Computed values

When Se vacancy in MgHg3Se4 (space group P-43m) (in the growth that favours it most) is calculated with r²SCAN+rVV10 with HSE06 band edges (remark: further charges may be stable), the formation energy (E$_F$ = E$_g$/2) is 0.77 eV.
When hydrogen in an interstitial position in KScO$_2$ (space group No. 166) (in the growth that favours it most) is calculated with r²SCAN with HSE06 band edges, the formation energy (E$_F$ = E$_g$/2) is 1.42 eV.
When a cadmium monovacancy in HgCd$_2$O$_3$ (space group No. 166) (in equilibrium with the phases into which the crystal would decompose) is calculated with r²SCAN with HSE06 band edges (remark: further charges may be stable), the formation energy (E$_F$ = E$_g$/2) is 4.16 eV.
We ran r²SCAN with HSE06 band edges on hydrogen in an interstitial position in scheelite-type CaSeO$_4$ (in equilibrium with the phases into which the crystal would decompose) and found that its formation energy (E$_F$ = E$_g$/2) is 1.44 eV.